Calculated properties

r2SCAN gives Sn4AuSeS2 (P2/m) a states at the Fermi level per eV per atom of its element (Au 5d) of 0.035, a states at the Fermi level per eV per atom of its element (Sn 5s) of 0.047, a states at the Fermi level per eV per atom of its element (Sn 5p) of 0.36, a states at the Fermi level per eV per atom of its element (Se 4p) of 0.096 and a states at the Fermi level per eV per atom of its element (S 3p) of 0.15.

r2SCAN predicts that Sc4AlN3 (P63/mmc) has a states at the Fermi level per eV per atom of its element (Sc 3d) of 0.38, a states at the Fermi level per eV per atom of its element (Al 3p) of 0.30 and a states at the Fermi level per eV per atom of its element (N 2p) of 0.021.